| Compound | Space group | Functional | Remark | Result |
|---|---|---|---|---|
| MgCd₂ZnSe₄ | I-4 | r2SCAN with spin–orbit coupling | - | conductivity-to-relaxation-time ratio (undoped, a direction, 900 K) 0.00018 ×10¹⁸ per Ω m s; intrinsic c-axis conductivity per unit relaxation time (σc/τ) at T = 900 K 0.00017 ×10¹⁸ per Ω m s |
| Ba₂Ag₂HfSe₅ | C2/m | HSE06 with spin–orbit coupling | - | intrinsic conductivity per unit relaxation time (σ/τ) along the best-conducting principal axis at T = 600 K 0.0021 ×10¹⁸ per Ω m s; intrinsic conductivity per unit relaxation time (σ/τ) along the best-conducting principal axis at T = 900 K 0.059 ×10¹⁸ per Ω m s; relaxation-time-normalized conductivity at 600 K (undoped, second-highest principal value) 0.00059 ×10¹⁸ per Ω m s; relaxation-time-normalized conductivity at 900 K (undoped, second-highest principal value) 0.015 ×10¹⁸ per Ω m s; electrical conductivity divided by relaxation time (undoped, third-best conducting axis, 600 K) 0.00042 ×10¹⁸ per Ω m s; electrical conductivity divided by relaxation time (undoped, third-best conducting axis, 900 K) 0.012 ×10¹⁸ per Ω m s |
| AgAl₅Se₈ | P-42m | r2SCAN with spin–orbit coupling | - | conductivity-to-relaxation-time ratio (undoped, a direction, 900 K) 0.00016 ×10¹⁸ per Ω m s; intrinsic c-axis conductivity per unit relaxation time (σc/τ) at T = 900 K 3.9e-05 ×10¹⁸ per Ω m s |
| CdZnSe₂ | Pmn2₁ | HSE06 with spin–orbit coupling | - | electrical conductivity per relaxation time σ/τ of the undoped material at 900 K 6.4e-05 ×10¹⁸ per Ω m s |
| Ag₂In₂Se₃S | C2 | HSE06 with spin–orbit coupling | - | electrical conductivity per relaxation time σ/τ of the undoped material at 600 K 4.4e-05 ×10¹⁸ per Ω m s; electrical conductivity per relaxation time σ/τ of the undoped material at 900 K 0.0038 ×10¹⁸ per Ω m s |
| pyrite-type NiAs₂ | - | r2SCAN with spin–orbit coupling | The undoped crystal's own electrons and holes change the coefficient by 10 μV/K or more up to 10²¹ per cm³ at 300 K, up to 10²¹ at 600 K and up to 10²¹ at 900 K, and the second set's often at heavier doping and lower temperature too. Those values hang on the overlap, and on giving electrons and holes the same relaxation time. r2SCAN can close a real gap. HSE06 gives these bands no gap | electrical conductivity per relaxation time σ/τ of the undoped material at 300 K 110 ×10¹⁸ per Ω m s; electrical conductivity per relaxation time σ/τ of the undoped material at 600 K 120 ×10¹⁸ per Ω m s; electrical conductivity per relaxation time σ/τ of the undoped material at 900 K 130 ×10¹⁸ per Ω m s |
| Ag₂ScInO₄ | P-3m1 | r2SCAN with spin–orbit coupling | The undoped crystal's own electrons and holes change the coefficient by 10 μV/K or more up to 10¹⁸ per cm³ at 900 K, and the second set's often at heavier doping and lower temperature too. Those values hang on the gap, and on giving electrons and holes the same relaxation time. r2SCAN usually makes a gap too narrow. HSE06 gives these bands a gap of 2.16 eV | electrical conductivity per relaxation time σ/τ of the undoped material at 900 K 0.0064 ×10¹⁸ per Ω m s |
| Sb₂SeS₂ | R-3m | r2SCAN with spin–orbit coupling | The undoped crystal's own electrons and holes change the coefficient by 10 μV/K or more up to 10¹⁸ per cm³ at 600 K and up to 10¹⁹ at 900 K, and the second set's often at heavier doping and lower temperature too. Those values, of which some even have their sign reversed, hang on the gap, and on giving electrons and holes the same relaxation time. r2SCAN usually makes a gap too narrow. HSE06 gives these bands a gap of 0.76 eV | electrical conductivity per relaxation time σ/τ of the undoped material at 300 K 6e-05 ×10¹⁸ per Ω m s; electrical conductivity per relaxation time σ/τ of the undoped material at 600 K 0.042 ×10¹⁸ per Ω m s; electrical conductivity per relaxation time σ/τ of the undoped material at 900 K 0.46 ×10¹⁸ per Ω m s |
| ZnWN₂ | P6₃/mmc | HSE06 with spin–orbit coupling | - | conductivity-to-relaxation-time ratio (undoped, a direction, 600 K) 0.00073 ×10¹⁸ per Ω m s; conductivity-to-relaxation-time ratio (undoped, a direction, 900 K) 0.028 ×10¹⁸ per Ω m s; intrinsic c-axis conductivity per unit relaxation time (σc/τ) at T = 600 K 0.00085 ×10¹⁸ per Ω m s; intrinsic c-axis conductivity per unit relaxation time (σc/τ) at T = 900 K 0.033 ×10¹⁸ per Ω m s |
| BiInS | C2/m | HSE06 with spin–orbit coupling | - | intrinsic conductivity per unit relaxation time (σ/τ) along the best-conducting principal axis at T = 300 K 0.0014 ×10¹⁸ per Ω m s; intrinsic conductivity per unit relaxation time (σ/τ) along the best-conducting principal axis at T = 600 K 0.21 ×10¹⁸ per Ω m s; intrinsic conductivity per unit relaxation time (σ/τ) along the best-conducting principal axis at T = 900 K 1.4 ×10¹⁸ per Ω m s; relaxation-time-normalized conductivity at 300 K (undoped, second-highest principal value) 0.00080 ×10¹⁸ per Ω m s; relaxation-time-normalized conductivity at 600 K (undoped, second-highest principal value) 0.11 ×10¹⁸ per Ω m s; relaxation-time-normalized conductivity at 900 K (undoped, second-highest principal value) 0.69 ×10¹⁸ per Ω m s |
| Ba₂Ca₂BiAsO | I4mm | HSE06 with spin–orbit coupling | - | electrical conductivity per relaxation time σ/τ of the undoped material at 300 K 0.00060 ×10¹⁸ per Ω m s; electrical conductivity per relaxation time σ/τ of the undoped material at 600 K 0.072 ×10¹⁸ per Ω m s; electrical conductivity per relaxation time σ/τ of the undoped material at 900 K 0.44 ×10¹⁸ per Ω m s |
| MgCd2Se3 | Imm2 | r2SCAN with spin–orbit coupling | - | conductivity-to-relaxation-time ratio (undoped, a direction, 900 K) 0.00022 ×10¹⁸ per Ω m s; conductivity-to-relaxation-time ratio (undoped, b direction, 900 K) 0.00019 ×10¹⁸ per Ω m s; intrinsic c-axis conductivity per unit relaxation time (σc/τ) at T = 900 K 0.00020 ×10¹⁸ per Ω m s |